Computed values

Ga₄Se₃S (P6₃mc, #186) was studied in G₀W₀@r2SCAN, where its onset energy of fast electron-initiated impact ionization (G0W0) equals 5.9 eV, its calculated G0W0 band gap used for the impact ionization rates equals 2.37 eV, its G0W0 onset energy for rapid impact ionization by hot holes equals 5.8 eV and its G0W0 electron lifetime at 15 eV above the CBM equals 0.55 fs.